Computed values

| Formula | Symmetry | Functional | Formation energy per atom [eV/atom] |
|---|---|---|---|
| YIr2Be2 | I4/mmm | DFT-r2SCAN | -0.75 |